Simulation summary

formula & space group & theory & spread of the superconducting gap over the Fermi surface in r2SCAN, with any correction for spin-orbit coupling [%] & London penetration depth without defects in r2SCAN, with any correction for spin-orbit coupling [nm] & coherence length without defects [nm] & product of λ and the phonons' mean square energy in r2SCAN, with any correction for spin-orbit coupling [meV²] & logarithmic mean energy of the phonons that couple in r2SCAN, with any correction for spin-orbit coupling [meV] \\
\hline
triclinic GaIn$_5$Mg$_4$ & P$\bar{1}$, #2 & DFT-r2SCAN & 25 & 33 & 618 & 95 & 9.2 \\